Simulation summary

We ran r2SCAN meta-GGA on lanthanum disulfide (201) (Pnma) (terminated by S over S and 2 S) and found that its offset of occupied surface levels above the VB edge is 0.21 eV and its direction-averaged surface stress (tensile positive) is 0.4 N/m.
When the (110) face of chalcocyanite (copper sulfate) (terminated by O over 2 O) is calculated with r2SCAN meta-GGA, the offset of occupied surface levels above the VB edge is 0.11 eV, the energy separation of unfilled surface states below the conduction-band bottom is 0.42 eV and the direction-averaged surface stress (tensile positive) is 0.9 N/m.
When Mg4CdS5 (1110) (I-4m2) (terminated by Mg4CdS5 over Mg4CdS5) is calculated with r2SCAN meta-GGA, the offset of occupied surface levels above the VB edge is 0.11 eV and the direction-averaged surface stress (tensile positive) is 0.0 N/m.
When Ba3Ga3N5 (001) (C2/c) (terminated by a half-occupied layer of Ba over N) is calculated with r2SCAN meta-GGA, the offset of occupied surface levels above the VB edge is 0.20 eV, the energy separation of unfilled surface states below the conduction-band bottom is 1.61 eV and the direction-averaged surface stress (tensile positive) is 0.5 N/m.
When Sr2RhF7 (102) (P21/c) (terminated by F over 4 F and SrRh) is calculated with r2SCAN meta-GGA, the offset of occupied surface levels above the VB edge is 0.50 eV and the direction-averaged surface stress (tensile positive) is 1.2 N/m.
We ran r2SCAN meta-GGA on the (100) face of wollastonite-2M (calcium metasilicate) (terminated by O over Si, 2 O and O) and found that its offset of occupied surface levels above the VB edge is 1.43 eV, its energy separation of unfilled surface states below the conduction-band bottom is 0.29 eV and its direction-averaged surface stress (tensile positive) is 2.2 N/m.
We ran r2SCAN+U on vanadium fluorophosphate (110) (C2/c) (terminated by a half-occupied layer of V over O) and found that its offset of occupied surface levels above the VB edge is 0.73 eV and its direction-averaged surface stress (tensile positive) is -1.4 N/m.
We ran r2SCAN meta-GGA on LiGaSi2O6 clinopyroxene (110) (C2/c) (terminated by O over GaO) and found that its offset of occupied surface levels above the VB edge is 0.47 eV, its energy separation of unfilled surface states below the conduction-band bottom is 0.16 eV and its direction-averaged surface stress (tensile positive) is 2.7 N/m.
We ran r2SCAN meta-GGA on magnesium cyanamide (10-10) (P63/mmc) (terminated by CN2 over 2 Mg) and found that its offset of occupied surface levels above the VB edge is 0.47 eV and its direction-averaged surface stress (tensile positive) is 0.6 N/m.
When Rb2PdC2 (10-10) (P-3m1) (terminated by Rb over PdC2) is calculated with r2SCAN meta-GGA, the offset of occupied surface levels above the VB edge is 0.19 eV and the direction-averaged surface stress (tensile positive) is 0.4 N/m.
When Mg3MnO2(BO3)2 (11-1) (C2/m) (terminated by O over O and O) is calculated with r2SCAN+U, the offset of occupied surface levels above the VB edge is 0.57 eV, the energy separation of unfilled surface states below the conduction-band bottom is 0.25 eV and the direction-averaged surface stress (tensile positive) is 0.8 N/m.
We ran r2SCAN meta-GGA on SrZnV2O7 (10-2) (P21/c) (terminated by O over O and O) and found that its offset of occupied surface levels above the VB edge is 0.11 eV and its direction-averaged surface stress (tensile positive) is 1.0 N/m.
When Te2Se (11-20) (P63mc) (terminated by Te2Se over Te2Se) is calculated with r2SCAN+rVV10, the offset of occupied surface levels above the VB edge is 0.24 eV and the direction-averaged surface stress (tensile positive) is -0.4 N/m.
We ran r2SCAN meta-GGA on the (010) surface of RbEr2Cu3S5 (Cmcm) (ending in RbS2 over 2 Cu) (remark: 4f levels left out) and found that its offset of occupied surface levels above the VB edge is 0.23 eV and its direction-averaged surface stress (tensile positive) is -0.5 N/m.
We ran r2SCAN meta-GGA on BaLaAlO4 (011) (P212121) (terminated by a half-occupied layer of O over O) and found that its offset of occupied surface levels above the VB edge is 0.40 eV, its energy separation of unfilled surface states below the conduction-band bottom is 1.52 eV and its direction-averaged surface stress (tensile positive) is 0.8 N/m.
When BaSr2ZnO4 (100) (Cmcm) (terminated by BaSr2ZnO4 over BaSr2ZnO4) is calculated with r2SCAN meta-GGA, the offset of occupied surface levels above the VB edge is 0.90 eV, the energy separation of unfilled surface states below the conduction-band bottom is 0.67 eV and the direction-averaged surface stress (tensile positive) is 0.6 N/m.
We ran r2SCAN meta-GGA on PbZr3O7 (001) (P21/m) (terminated by O over O and Zr) and found that its offset of occupied surface levels above the VB edge is 0.11 eV and its direction-averaged surface stress (tensile positive) is 2.6 N/m.
We ran r2SCAN+rVV10 on Cs4Re6(CN)4S9 (11-1) (P-1) (terminated by 2 N (out of CsN2S2) over Cs (out of Cs2S2), 2 C, CsS2 (out of Cs2S2), 2 S, 2 Re, CsS2 (out of CsN2S2) and CsN2S2) and found that its offset of occupied surface levels above the VB edge is 0.23 eV and its direction-averaged surface stress (tensile positive) is 0.1 N/m.
We ran r2SCAN+U on CrMoO4F (101) (P4/nmm) (terminated by a half-occupied layer of O over a half-occupied layer of F, a half-occupied layer of O and Mo) and found that its offset of occupied surface levels above the VB edge is 0.53 eV, its energy separation of unfilled surface states below the conduction-band bottom is 0.43 eV and its direction-averaged surface stress (tensile positive) is 0.5 N/m.
When ilmenite-type magnesium metagermanate (10-11) (R-3) (terminated by O over Ge) is calculated with r2SCAN meta-GGA, the offset of occupied surface levels above the VB edge is 0.85 eV, the energy separation of unfilled surface states below the conduction-band bottom is 0.22 eV and the direction-averaged surface stress (tensile positive) is -0.1 N/m.
We ran r2SCAN meta-GGA on the (100) surface of SnP2O7 (P-1) (ending in 2 O over O) and found that its offset of occupied surface levels above the VB edge is 1.20 eV, its energy separation of unfilled surface states below the conduction-band bottom is 1.33 eV and its direction-averaged surface stress (tensile positive) is 1.3 N/m.
We ran r2SCAN+U on nickel selenite (100) (Pnma) (terminated by 2 O over O) and found that its offset of occupied surface levels above the VB edge is 0.60 eV, its energy separation of unfilled surface states below the conduction-band bottom is 0.10 eV and its direction-averaged surface stress (tensile positive) is 1.6 N/m.
When Ba2GeS4 (101) (Pnma) (terminated by 2 S over Ba, S and Ge) is calculated with r2SCAN+rVV10, the offset of occupied surface levels above the VB edge is 0.48 eV and the direction-averaged surface stress (tensile positive) is 0.3 N/m.
We ran r2SCAN meta-GGA on Ge(TeO3)2 (001) (P21/c) (terminated by O over Te) and found that its offset of occupied surface levels above the VB edge is 0.74 eV and its direction-averaged surface stress (tensile positive) is 0.3 N/m.